compound	symmetry	method	result
RbLi(NO3)2	C2/c	r2SCAN	calculated smallest direct gap 3.83 eV
Sb2O2Se	No. 139	HSE06	calculated smallest direct gap 1.55 eV; bandgap calculated with spin–orbit coupling (SOC) 0.53 eV